Calculated properties

We ran r²SCAN on Ca8In2Ga (C2/m) and found that its shortest Ca–Ga distance is 3.11 angstrom and its shortest Ca–In distance is 3.20 angstrom.
When Rh2FeGa (P4/mmm) is calculated with r²SCAN, the ⟨V_Bader⟩(Rh) is 16.2 Å^3, the ⟨V_Bader⟩(Fe) is 10.0 Å^3 and the ⟨V_Bader⟩(Ga) is 10.9 Å^3.
When the (11-20) face of Ti4SnPN2 (P-6m2) (7.8 Å film) is calculated with rev-vdW-DF2, the density of states N(E) averaged over approximately EF ± 0.2 eV is 0.565 states/eV per atom.
When La3Re2O9 (P-1) is calculated with r²SCAN shifted to the HSE06 gap, the calculated absorption onset relative to the band gap is 0.10 eV, the photon energy hν at the 10 per micron onset of direct absorption is 1.65 eV, the direct contribution to the absorption coefficient at 589 nm is 2.5 per μm and the ideal solar cell efficiency η (thickness L = 0.5 μm, direct absorption) is 27.4 %.